Computed values

zinc-blende boron nitride, bromine interstitial migration, singly negative by RPA+ on r2SCAN's orbitals (remark: this method missed its lab check) => migration energy E_m for 3D transport 4.03 eV
aluminium arsenide (AlAs), titanium interstitial migration, singly positive, unpaired electrons: 3 by RPA+ on HSE06's orbitals => migration energy E_m for 3D transport 1.96 eV
GeO2 (P3121), F migration by the interstitial mechanism, α-quartz, charge +1 by r²SCAN => E_m along [0 0 1] 0.99 eV, upper limit of the migration energy for three-dimensional diffusion 1.28 eV
BaSr2Ag4 (Immm), Ag migration by the vacancy mechanism, path: the easiest by r2SCAN on a learned potential's paths => activation barrier for hopping 0.54 eV
Ru (P63/mmc), C migration by the interstitial mechanism, hcp by r²SCAN => E_m along [0 0 1] 1.45 eV, upper limit of the migration energy for three-dimensional diffusion 1.41 eV
monoclinic lanthanum calcium borate (CaLa2B10O19) (#5), calcium interstitial migration, ion charge: 2, path: the easiest by HSE06 on a learned potential's paths => activation barrier for hopping 1.88 eV
rock-salt strontium monoxide, strontium diffusion via vacancies, doubly negative by CCSD(T) embedded in RPA+ (remark: not checked against measurements) => E_m (shortest jump, 3.65 Å) 1.93 eV
AlN (P63mc), In migration by the vacancy mechanism, wurtzite, on Al's site, paired with a vacancy of Al, charge -3 by r²SCAN => migration energy barrier E_m parallel to the (0 0 1) plane 2.42 eV, maximum E_saddle among steps that move the dopant 1.10 eV, upper limit of the migration energy for three-dimensional diffusion 2.72 eV
rutile tin(IV) oxide, chlorine interstitial migration, singly positive by CCSD(T) embedded in RPA+ (remark: this method missed its lab check) => E_m along [0 0 1] 0.80 eV
magnesium monoxide (MgO), magnesium diffusion via vacancies, ion charge: 2, path: the easiest by r2SCAN on a learned potential's paths => activation barrier for hopping 2.19 eV
rock-salt potassium bromide, bromine diffusion via vacancies, singly positive by RPA+ on r2SCAN's orbitals => E_m (shortest jump, 4.67 Å) 0.73 eV
hexagonal Bi6 Ti6 Zr1 (#191), titanium diffusion via vacancies, path: the easiest by r2SCAN on a learned potential's paths => activation barrier for hopping 2.12 eV
ordered zinc-blende SiGe, sodium interstitial migration, singly positive by r²SCAN => migration barrier for 3D percolation 1.10 eV
β-trisilicon tetranitride, indium interstitial migration, singly positive by CCSD(T) embedded in RPA+ (remark: this method missed its lab check) => E_m along [0 0 1] 0.04 eV
tetragonal Ba2 F2 Mn2 O1 Se2 (#139), barium interstitial migration, ion charge: 2, path: the easiest by r2SCAN on a learned potential's paths => activation barrier for hopping 0.69 eV
θ-aluminum(III) oxide, copper interstitial migration, singly positive by RPA+ on HSE06's orbitals (remark: In this method r2SCAN's two structures are level within 0.03 eV, so they probably aren't its own minimum and saddle, and its own barrier may be higher; this method missed its lab check) => E_m along [0 1 0] 0.03 eV